Within r2SCAN, AgCu3In4Te8 (P1) is found to have a Fröhlich polaron binding energy E<sub>p</sub> (hole) of 5 meV and a Fröhlich binding energy for electrons of 2 meV.